MACE-MPA-0 (machine-learned potential) predicts that TaTiN2 (space group P-6m2) has a cell volume of 41.59 Å³, a number of formula units Z of 1 and a volume per atom of 10.40 Å³.
PET-OMat-S+D3(BJ) (machine-learned potential) predicts that ScBiCu₂Se₄ (space group No. 42) has a conventional cell volume (32 atoms) of 811.6 Å³ and a volume per atom of 25.36 Å³.
BEEF-vdW gives IrSeBr (space group No. 59) a unit cell volume of 156.6 Å³ and a number of atoms in the cell of 6.
r2SCAN meta-GGA gives ZnCu₂Au (space group No. 119) a unit-cell volume (Z = 2) of 108.2 Å³ and a volume per atom of 13.53 Å³.
DFT-LDA predicts that SnGeO₂ (space group No. 129) has a unit cell volume of 119.2 Å³ and a number of formula units Z of 2.
r2SCAN meta-GGA predicts that BeCd₅Se₄Te₂ (space group No. 156) has a volume of the conventional unit cell of 348.5 Å³ and a number of atoms in the cell of 12.
r2SCAN meta-GGA predicts that Mn2PtAg (space group P4/mmm) has a cell volume V (Z = 1) of 62.04 Å³ and a volume per atom of 15.51 Å³.
DFT (PBEsol) predicts that SbNbAs₂I₂ (space group No. 44) has a unit cell volume (Z = 4) of 720.8 Å³.
PET-OMAD-S (machine-learned potential) gives Al3AsSb2 (space group P3m1) a unit cell volume (Z = 1) of 161.9 Å³.
PET-OMAD-S (machine-learned potential) gives In₂PSb (space group No. 156) a conventional cell volume of 119.1 Å³ and a number of formula units Z of 1.
r2SCAN meta-GGA predicts that Y2MnRh2 (space group Immm) has a cell volume (10 atoms) of 203.2 Å³.
DFT-LDA predicts that SnO2 (space group P3121) has a cell volume (9 atoms) of 126.0 Å³.
r2SCAN meta-GGA predicts that YZrN2 (space group R-3m) has a unit-cell volume (hexagonal axes, Z = 3) of 157.8 Å³ and a volume per atom of 13.15 Å³.
DFT (PBE) gives CuSr₂O₂Br₂ (space group No. 139) a unit-cell volume (14 atoms) of 306.2 Å³.
DFT (PBE) gives Fe₃LaP (space group No. 129) a cell volume (Z = 2) of 168.2 Å³.
EAM (force field) gives PtPd₆ (space group No. 12) a unit cell volume (14 atoms) of 205.0 Å³.